r²SCAN+rVV10 predicts that monoclinic SbP5 in P2/m, No. 10 has a unit cell volume (12 atoms) of 270.4 Å³.

PET-MAD-S 1.6 (machine-learned potential) gives monoclinic Zn3Mg3Se5Te in C2/m, No. 12 a unit-cell volume (24 atoms) of 498.6 Å³.

MACE-MPA-0 (machine-learned potential) predicts that triclinic ZnCdSn2As4 in P1, No. 1 has a unit cell volume of 666.2 Å³ and a number of atoms in the cell of 24.

vdW-DF3-opt2 predicts that MoV5 in Cmmm has a volume of the unit cell of 161.7 Å³ and a number of atoms in the cell of 12.

DFT (PBEsol) predicts that rhombohedral K2AgYI6 in R3, No. 146 has a cell volume V (hexagonal axes, 30 atoms) of 1184 Å³.

r2SCAN meta-GGA predicts that orthorhombic Ti2N (dititanium nitride) in Pnma, No. 62 has a cell volume of 147.7 Å³ and a number of formula units Z of 4.

HISS predicts that tetragonal MoIr in P4/mmm, No. 123 has a unit cell volume of 28.75 Å³ and a number of atoms in the cell of 2.

vdW-DF2 gives orthorhombic Sc3Ni3LiZn2Al3 in Imm2, No. 44 a conventional cell volume of 375.8 Å³ and a number of formula units Z of 2.

PET-MAD-S 1.6 (machine-learned potential) predicts that ZrNbN2 in P-6 has a unit cell volume (12 atoms) of 147.2 Å³.

r2SCAN meta-GGA gives Li3Sn in Fm-3m a unit cell volume (16 atoms) of 286.3 Å³.

SG4 predicts that monoclinic Be2Zn2Te3S in Pm, No. 6 has a unit cell volume (8 atoms) of 179.1 Å³.

HSE03 predicts that NbTiSi in I4/mmm has a cell volume V (12 atoms) of 187.6 Å³ and a volume per atom of 15.63 Å³.